DFT results

Rb2ThF6 (P-62m) by GGA-PBE => unit cell volume 163.3 Å³, number of atoms in the cell 9
AlCa2O6Sb (C2/m, monoclinic) by HSE06 => volume of the unit cell 220.5 Å³, number of formula units Z 2, volume per atom 11.03 Å³
Ga2SSe2 (P-3m1, trigonal) by r2SCAN+D3(BJ) => unit cell volume (5 atoms) 105.5 Å³
silver(I) phosphate (R3c, rhombohedral) by GGA-PBEsol => volume of the conventional unit cell (hexagonal axes) 645.0 Å³, number of formula units Z 6
TiPdNi2Ge2 (P4mm) by r²SCAN => volume of the conventional unit cell 83.27 Å³, number of atoms in the cell 6
TiV3 (P4/nmm) by LDA => cell volume 107.4 Å³, number of formula units Z 2
ZnCo3Fe8O16 (P1) by r2SCAN+U => volume of the conventional unit cell (Z = 1) 297.6 Å³
CGaMn2 MAX phase by GGA-PBE => cell volume 88.80 Å³, number of formula units Z 2
BGa3N4 (Cm, monoclinic) by r²SCAN => cell volume V 158.9 Å³, number of formula units Z 2
Al4CoCu3 (Cmmm, orthorhombic) by MACE-MPA-0 (machine-learned potential) => cell volume V (Z = 2) 203.2 Å³
Al2As5B2In (R3m, rhombohedral) by GGA-PBEsol => cell volume (hexagonal axes, Z = 3) 599.8 Å³
Al2Ru (I4/mmm, tetragonal) by r²SCAN => unit-cell volume (Z = 2) 82.23 Å³
BO4Re (I4_1/amd, tetragonal) by HSE06 => volume of the conventional unit cell 209.5 Å³, number of formula units Z 4
Hg2Pb2SSe3 (Cm, monoclinic) by GGA-PBEsol => unit cell volume 408.1 Å³, number of atoms in the cell 16
Ge3Sn (P-6m2, hexagonal) by r²SCAN => unit-cell volume 206.6 Å³, number of formula units Z 2
AlNbO4 (P2/c) by MS0 => unit-cell volume (12 atoms) 120.4 Å³
As8Ga3In5 (C2/m, monoclinic) by LDA => unit cell volume 672.4 Å³, number of atoms in the cell 32, volume per atom 21.01 Å³
SnGe (P63/mmc) by r²SCAN => unit cell volume (4 atoms) 96.33 Å³
AlW3Zr2 (Amm2, orthorhombic) by r²SCAN => volume of the unit cell 439.2 Å³, number of atoms in the cell 24
Co7Ge6Ti4 (Im-3m, cubic) by r²SCAN => conventional cell volume (Z = 2) 437.4 Å³, volume per atom 12.87 Å³
In2Ga2PSb3 (Amm2) by r²SCAN => cell volume V 473.3 Å³, number of formula units Z 2
Cl2Cs2F4Si (I4/mmm, tetragonal) by SevenNet-l3i5 (machine-learned potential) (remark: doubtful: it relaxed to a cell whose proportions differ from the given one's by over 8%) => unit-cell volume 448.8 Å³, number of atoms in the cell 18
O6Pb2SnZr (P4/mmm, tetragonal) by GGA-PBE => unit cell volume (Z = 1) 144.6 Å³
galena (lead sulphide) (Fm-3m, cubic) by PET-MAD-S 1.6 (machine-learned potential) => conventional cell volume 214.2 Å³, number of formula units Z 4
NiFe (C2/m) by EAM (force field) => volume of the conventional unit cell (Z = 4) 90.36 Å³, volume per atom 11.29 Å³
Zr3Se2S2 (C2/m) by r²SCAN => cell volume (14 atoms) 294.6 Å³, volume per atom 21.04 Å³
MgSnSe (P3m1) by r2SCAN+rVV10 => unit-cell volume (6 atoms) 177.5 Å³
Li2SiS3 (Imm2) by HSE06 => volume of the unit cell 230.9 Å³, number of atoms in the cell 12, volume per atom 19.24 Å³
Al3C3Zn (R3m, rhombohedral) by PET-OMAD-S (machine-learned potential) => cell volume V (hexagonal axes) 245.2 Å³, number of atoms in the cell 21
CdFe16Ge7O32 (Cm) by r2SCAN+U => volume of the unit cell 1212 Å³, number of atoms in the cell 112
CoMgSc2 (P4/mmm, tetragonal) by mBEEF => volume of the unit cell (Z = 1) 79.85 Å³
Cs2I5Sc (P4/mmm, tetragonal) by MS-PBEl => conventional cell volume (8 atoms) 450.0 Å³